Computed values

Q: What does the learned potential PET-MAD, at its own relaxed structure and not DFT's give for GeNb<sub>2</sub>O<sub>5</sub> (P-1, no. 2)?
A: The volume after relaxation with a machine learning potential is 15.22 Å^3/atom, the formation energy from a machine learning potential at its own optimized geometries is -2.413 eV per atom and the MLIP energy above competing phases (MLIP-relaxed structures) is 108 meV/atom.